DFT results

PuSbI6 (space group C2) | r²SCAN+rVV10 | volume of the conventional unit cell 689.8 Å³ | number of atoms in the cell 16 | volume per atom 43.11 Å³
SnGe3SSe3 (space group Cm) | r2SCAN (remark: doubtful: it relaxed to a cell whose proportions differ from the given one's by over 8%) | volume of the conventional unit cell 391.0 Å³ | number of formula units Z 2
ZrTi<sub>2</sub>MoN<sub>4</sub> (space group R3m, no. 160) | PET-MAD-S 1.6 (machine-learned potential) | volume of the conventional unit cell (hexagonal axes, Z = 3) 246.7 Å³
LaY<sub>7</sub>N<sub>8</sub> (space group Fm-3m, no. 225) | r2SCAN | volume of the conventional unit cell 971.5 Å³ | number of formula units Z 4
NbVP<sub>2</sub>S<sub>6</sub> (space group C2, no. 5) | r²SCAN+rVV10 | volume of the conventional unit cell 392.0 Å³ | number of atoms in the cell 20
gamma-Ge<sub>3</sub>N<sub>4</sub> | HSE06 | volume of the conventional unit cell (56 atoms) 548.6 Å³
ilmenite CdTiO<sub>3</sub> (space group R-3, no. 148) | HSE06 | volume of the conventional unit cell (hexagonal axes, 30 atoms) 353.4 Å³
TiNbRu<sub>3</sub>Al (space group Amm2, no. 38) | r2SCAN | volume of the conventional unit cell (12 atoms) 174.3 Å³
HgSe (space group P4<sub>2</sub>/mnm, no. 136) | vdW-DF3-opt2 | volume of the conventional unit cell (Z = 4) 252.0 Å³
LuVSi2 (space group Cmmm) | PBE | volume of the conventional unit cell 806.9 Å³ | number of formula units Z 12
Mg<sub>4</sub>Mo<sub>3</sub>WN<sub>8</sub> (space group Imm2, no. 44) | SevenNet-0 (machine-learned potential) | volume of the conventional unit cell 315.7 Å³ | number of formula units Z 2
Zr<sub>3</sub>Pd<sub>2</sub>Ni<sub>2</sub>Bi<sub>2</sub>Sb<sub>2</sub> (space group Pm, no. 6) | PET-OMat-S (machine-learned potential) | volume of the conventional unit cell 232.9 Å³ | number of atoms in the cell 11
SnSe (space group I4/m, no. 87) | LDA | volume of the conventional unit cell (Z = 8) 485.3 Å³ | volume per atom 30.33 Å³
Ti<sub>4</sub>TaRe (space group P4/mmm, no. 123) | r2SCAN | volume of the conventional unit cell (Z = 1) 100.7 Å³ | volume per atom 16.78 Å³
Cs<sub>3</sub>Lu<sub>2</sub>Cl<sub>9</sub> (space group R3m, no. 160) | r²SCAN+rVV10 | volume of the conventional unit cell (hexagonal axes, 42 atoms) 1298 Å³
Hg<sub>5</sub>S<sub>3</sub>SeTe (space group R3m, no. 160) | PBEsol | volume of the conventional unit cell (hexagonal axes) 832.1 Å³ | number of atoms in the cell 30